Simulation summary

crystal; symmetry; theory; remark; magnetic moment [μB per formula unit]
orthorhombic Y3Mn4Sn4; No. 71; r2SCAN; another spin order may be lower; 15.81
cubic Fe3RhN; No. 221; PBEsol; -; 7.96
orthorhombic Li2Si3O7; No. 57; r2SCAN; -; 0.00
CaIrSn; Pnma; r2SCAN; -; 0.00